DFT results

r²SCAN predicts that Br6TiY (space group Fm-3m, no. 225) has a cell volume (32 atoms) of 1221 Å³. GGA-PBE predicts that Ag2CuO2 (space group R-3m, no. 166) has a unit-cell volume (hexagonal axes) of 187.3 Å³, a number of atoms in the cell of 15 and a volume per atom of 12.49 Å³.